| Crystal | Symmetry | Theory | Cell volume (6 atoms) [Å³] |
|---|---|---|---|
| tetragonal ordered Sr₁.₅Ca₀.₅Li | P4/mmm | SevenNet-0 (machine-learned potential) | 249.8 |